Calculated properties

At the GGA-PBE level, alpha-Al shows a mean linear thermal expansion coefficient at 300 K of 21.43 10⁻⁶/K, a mean Grüneisen parameter at 300 K of 2.117, a heat capacity at constant pressure at 300 K of 24.15 J/(mol K) and an entropy at 298.15 K of 27.91 J/(mol K). As measured, it has a linear thermal expansion coefficient of 24 10⁻⁶/K (fibre), a Grüneisen parameter of 2.17 (293 K, from expansion), a heat capacity of 24.3 J/(mol K) (fcc, 298 K) and a standard entropy of 28.33 J/(mol K) (298.15 K).